DFT results

Within DD-r2SCANH, the neutral $\mathrm{Vac_{Si}}$ defect (site 1 of 2) in CsSiTe$_3$ in Cc (40 atoms/cell) is found to have a calculated maximum bandgap in the neighbourhood of the Fermi energy of 2.104 eV and a calculated E$_{LUMO}$ − E$_{HOMO}$ of 2.104 eV.